* Cd2Rb3Br7 [I4/mmm, tetragonal]: r2SCAN+rVV10 unit cell volume 821.0 Å³, number of atoms in the cell 24, volume per atom 34.21 Å³
* InScY2N4 [R3m, rhombohedral]: r2SCAN meta-GGA unit cell volume (hexagonal axes, 24 atoms) 320.2 Å³